Calculations on the H(i) defect in LiNbO3-type magnesium metastannate (in the growth that favours it most) with r2SCAN with HSE06 band edges yield a formation energy with Fermi level at valence band top (charge +1) of -2.07 eV and a formation energy with Fermi level at valence band top (charge 0) of 2.03 eV.
Calculations on the Tb(Mg) defect in Mg5Se4S in Immm (site 4i at 0 0 0.41, in the growth that favours it most) with r2SCAN with HSE06 band edges yield a formation energy with Fermi level at valence band top (charge +1) of -1.93 eV and a formation energy with Fermi level at valence band top (charge 0) of 0.75 eV.
Calculations on the H(i) defect in Mg2HgCdSe4 in I-42m (in the growth that favours it most) with r2SCAN+rVV10 with HSE06 band edges yield a formation energy with Fermi level at valence band top (charge +1) of 0.25 eV and a formation energy with Fermi level at valence band top (charge -1) of 3.69 eV.
With r2SCAN with HSE06 band edges, we obtain for the F(Se) defect in Zn3SeS2 in Cc (in the growth that favours it most) a formation energy with Fermi level at valence band top (charge +1) of -0.37 eV and a formation energy with Fermi level at valence band top (charge -1) of 4.12 eV.